Within optB88-vdW, Ba₂GdInSe₅ (Cmc2₁) is found to have a spin magnetic moment μ_S on the gadolinium atom of 6.88 μB.